DFT results

Calculations on Mg$_{4}$ZnO$_{4}$(OH)$_{2}$ (#164) with r2SCAN+rVV10 yield a nearest neighbours (O–H) of 0.96 Å, a nearest neighbours (Mg–O) of 2.04 Å and a nearest neighbours (Zn–O) of 2.14 Å.

Calculations on C16H9ClF3N3O2 (Pc) with r2SCAN+rVV10 yield a volume of 10.7 Å³ per atom.